Computed values

## C12H6N4O2S2 (space group P21/c)
r2SCAN+rVV10 results
distance between the nearest carbon and hydrogen atoms: 1.08 Å
distance between the nearest carbon and nitrogen atoms: 1.30 Å
distance between the nearest carbon and oxygen atoms: 1.35 Å
nearest-neighbour spacing d(C–C): 1.37 Å
distance between the nearest carbon and sulfur atoms: 1.70 Å